Computed values

## YScO3 [Pnma], electrons
r2SCAN + SOC results
max. power factor/τ (T = 300 K): 21 ×10¹⁰ W/(m K² s)
max. power factor/τ (T = 600 K): 37 ×10¹⁰ W/(m K² s)
max. power factor/τ (T = 900 K): 41 ×10¹⁰ W/(m K² s)

## CdMgSeTe [R3m, no. 160], mobile electrons
HSE06 + SOC results
max. power factor/τ (T = 300 K): 1.6 ×10¹⁰ W/(m K² s)
max. power factor/τ (T = 600 K): 4.4 ×10¹⁰ W/(m K² s)
max. power factor/τ (T = 900 K): 8.0 ×10¹⁰ W/(m K² s)

## laitakarite (Bi4Se3) [R-3m, no. 166], mobile electrons
r2SCAN + SOC results
remark: The undoped crystal's own electrons and holes change the coefficient by 10 μV/K or more up to 10²⁰ per cm³ at 300 K, up to 10²¹ at 600 K and up to 10²¹ at 900 K, and the second set's often at heavier doping and lower temperature too. Those values hang on the overlap, and on giving electrons and holes the same relaxation time. r2SCAN can close a real gap. HSE06 gives these bands no gap
max. power factor/τ (T = 300 K): 10 ×10¹⁰ W/(m K² s)
max. power factor/τ (T = 600 K): 29 ×10¹⁰ W/(m K² s)
max. power factor/τ (T = 900 K): 38 ×10¹⁰ W/(m K² s)

## huntite-type YGa3(BO3)4 [R32], electrons
HSE06 + SOC results
max. power factor/τ (T = 300 K): 7.4 ×10¹⁰ W/(m K² s)
max. power factor/τ (T = 600 K): 19 ×10¹⁰ W/(m K² s)
max. power factor/τ (T = 900 K): 26 ×10¹⁰ W/(m K² s)

## In2Se3 [Cc, no. 9], mobile electrons
r2SCAN + SOC results
max. power factor/τ (T = 300 K): 1.5 ×10¹⁰ W/(m K² s)
max. power factor/τ (T = 600 K): 4.0 ×10¹⁰ W/(m K² s)
max. power factor/τ (T = 900 K): 7.2 ×10¹⁰ W/(m K² s)

## PbSe3 [P21/m], electrons
r2SCAN + SOC results
remark: The undoped crystal's own electrons and holes change the coefficient by 10 μV/K or more up to 10¹⁸ per cm³ at 300 K, up to 10¹⁹ at 600 K and up to 10²⁰ at 900 K, and the second set's often at heavier doping and lower temperature too. Those values, of which some even have their sign reversed, hang on the gap, and on giving electrons and holes the same relaxation time. r2SCAN usually makes a gap too narrow. HSE06 gives these bands a gap of 0.39 eV
max. power factor/τ (T = 600 K): 22 ×10¹⁰ W/(m K² s)
max. power factor/τ (T = 900 K): 37 ×10¹⁰ W/(m K² s)

## ordered ZnTe0.5Se0.5 [Cm, no. 8], mobile electrons
r2SCAN + SOC results
peak relaxation-time-normalized power factor at 600 K with S at least 100 μV K⁻¹ in absolute value: 3.7 ×10¹⁰ W/(m K² s)
peak relaxation-time-normalized power factor at 900 K with S at least 100 μV K⁻¹ in absolute value: 7.8 ×10¹⁰ W/(m K² s)

## O3SrZr [Imma, no. 74], mobile electrons
HSE06 + SOC results
peak relaxation-time-normalized power factor at 300 K with S at least 100 μV K⁻¹ in absolute value: 5.0 ×10¹⁰ W/(m K² s)
peak relaxation-time-normalized power factor at 600 K with S at least 100 μV K⁻¹ in absolute value: 26 ×10¹⁰ W/(m K² s)

## O8Sr3Ta2 [R-3m, no. 166], mobile electrons
HSE06 + SOC results
max. power factor/τ (T = 300 K): 2.8 ×10¹⁰ W/(m K² s)
max. power factor/τ (T = 600 K): 7.6 ×10¹⁰ W/(m K² s)
max. power factor/τ (T = 900 K): 14 ×10¹⁰ W/(m K² s)

## BaCu2SnSeS3 [P1], electrons
HSE06 + SOC results
max. power factor/τ (T = 300 K): 2.3 ×10¹⁰ W/(m K² s)
max. power factor/τ (T = 600 K): 6.1 ×10¹⁰ W/(m K² s)
max. power factor/τ (T = 900 K): 11 ×10¹⁰ W/(m K² s)

## CLi2N2 [I4/mmm, no. 139], p-type carriers
HSE06 + SOC results
max. power factor/τ (T = 300 K): 14 ×10¹⁰ W/(m K² s)
max. power factor/τ (T = 600 K): 37 ×10¹⁰ W/(m K² s)
max. power factor/τ (T = 900 K): 61 ×10¹⁰ W/(m K² s)

## Cu2ZnSiTe2Se2 [Fmm2], electrons
HSE06 + SOC results
max. power factor/τ (T = 300 K): 2.7 ×10¹⁰ W/(m K² s)
max. power factor/τ (T = 600 K): 9.5 ×10¹⁰ W/(m K² s)
max. power factor/τ (T = 900 K): 22 ×10¹⁰ W/(m K² s)

## Br4K2Pd [P4/mmm, no. 123], mobile electrons
HSE06 + SOC results
max. power factor/τ (T = 300 K): 7.1 ×10¹⁰ W/(m K² s)
max. power factor/τ (T = 600 K): 20 ×10¹⁰ W/(m K² s)
max. power factor/τ (T = 900 K): 30 ×10¹⁰ W/(m K² s)

## BeMgSe2 [Cm, no. 8], p-type carriers
r2SCAN + SOC results
max. power factor/τ (T = 300 K): 7.8 ×10¹⁰ W/(m K² s)
max. power factor/τ (T = 600 K): 22 ×10¹⁰ W/(m K² s)
max. power factor/τ (T = 900 K): 39 ×10¹⁰ W/(m K² s)

## CdLi2Sn [F-43m, no. 216], mobile electrons
HSE06 + SOC results
max. power factor/τ (T = 300 K): 15 ×10¹⁰ W/(m K² s)
max. power factor/τ (T = 600 K): 57 ×10¹⁰ W/(m K² s)
max. power factor/τ (T = 900 K): 110 ×10¹⁰ W/(m K² s)

## half-Heusler HfRhSb [F-43m], electrons
HSE06 + SOC results
max. power factor/τ (T = 300 K): 21 ×10¹⁰ W/(m K² s)
max. power factor/τ (T = 600 K): 59 ×10¹⁰ W/(m K² s)
max. power factor/τ (T = 900 K): 99 ×10¹⁰ W/(m K² s)